DFT results

Tl2Pb2S3 (C2/m) | HSE | calculated band gap: 0.89 eV
Zr4CoN2 (zirconium cobalt nitride) (Cmcm) | r²SCAN (remark: metallic, and in good metals electrons carry most of the heat) | bulk over shear modulus: 1.59 | longitudinal sound speed: 6.77 km/s | transverse sound speed: 3.96 km/s | mean sound speed: 4.39 km/s | Debye temperature: 530 K | minimum lattice thermal conductivity: 1.3 W/(m K)
Ti-Nb-Ir compound TiNb2Ir9 (P4/mmm) | r²SCAN | electrons per atom (filled shells, Ti 3d): 2.8 | band centre from the Fermi level (filled shells, Ti 3d): -2.73 eV | electrons per atom (filled shells, Nb 4d): 4.1 | band centre from the Fermi level (filled shells, Nb 4d): -3.70 eV | electrons per atom (filled shells, Ir 5d): 7.9 | band centre from the Fermi level (filled shells, Ir 5d): -3.48 eV
NaAuO2 (sodium gold oxide) (Cmcm) | r²SCAN | static dielectric constant: 7.4
Nb14RuIr (Cmmm) | r²SCAN | permittivity at 633 nm (ε1): -10 | permittivity at 633 nm (ε2): 30
Bi4Ti3O12 (bismuth titanium oxide) (C2/m) | r²SCAN | mean Bader charge (Bi): 1.98 e | mean Bader charge (Ti): 2.33 e | mean Bader charge (O): -1.24 e
C16H10N2OS (P-1) | r2SCAN+rVV10 | elastic constant (C44): 6.6 GPa | elastic constant (C55): 8.2 GPa | elastic constant (C66): 6.6 GPa | elastic constant (C14): 0.0 GPa | elastic constant (C15): -5.8 GPa | elastic constant (C16): 3.6 GPa
CaMgGe (calcium magnesium germanide) (Pnma), n-type carriers | r2SCAN + SOC (remark: The undoped crystal's own electrons and holes change the coefficient by 10 μV/K or more up to 10¹⁸ per cm³ at 300 K, up to 10¹⁹ at 600 K and up to 10²⁰ at 900 K, and the second set's often at heavier doping and lower temperature too. Those values hang on the gap, and on giving electrons and holes the same relaxation time. r2SCAN usually makes a gap too narrow. HSE06 gives these bands a gap of 0.27 eV) | highest power factor over relaxation time (600 K): 44 ×10¹⁰ W/(m K² s) | highest power factor over relaxation time (900 K): 76 ×10¹⁰ W/(m K² s)
AgNi2O4 (silver nickel oxide) (R-3m) | r2SCAN+U | plasma frequency: 1.88 eV | rms Fermi velocity: 1.91 ×10⁵ m/s | resistivity times mean free path: 29.0 ×10⁻¹⁶ Ω m² | lowest plasma frequency: 1.85 eV | highest plasma frequency: 1.90 eV | resistivity times mean free path along best axis: 28.3 ×10⁻¹⁶ Ω m²
RbMgUCl6 (rubidium magnesium uranium chloride) (P-31c) | r2SCAN+U | electron mass (in the ab plane): 7.6 m_e
Mg2CdZnO4 (magnesium cadmium zinc oxide) (P-4m2) | SevenNet-0 (machine-learned potential) | formation energy: -1.94 eV/atom
half-Heusler ScAuSn (F-43m) | r²SCAN | mean on site force constant (Sc): 117 N/m | mean on site force constant (Au): 135 N/m | mean on site force constant (Sn): 134 N/m